Task: estimate the r2SCAN + spin-orbit coupling result for AgP2 (No. 14) (remark: The undoped crystal's own electrons and holes change the coefficient by 10 μV/K or more up to 10¹⁸ per cm³ at 900 K, and the second set's often at heavier doping and lower temperature too. Those values hang on the gap, and on giving electrons and holes the same relaxation time. r2SCAN usually makes a gap too narrow. HSE06 gives these bands a gap of 1.23 eV).
Answer: thermoelectric power of the undoped crystal at 600 K with density-of-states scattering 360 μV/K and thermoelectric power of the undoped crystal at 900 K with density-of-states scattering 264 μV/K